We ran DFT (r2SCAN) on rhombohedral Li1 Na3 Se8 Zr3 in R3̄m, rhombohedral and found that its volume of the unit cell (hexagonal axes) is 1093 Å³ and its number of atoms in the cell is 45.
When Hg4ZnSe4Te in Imm2 is calculated with GAM, the unit cell volume (20 atoms) is 649.3 Å³.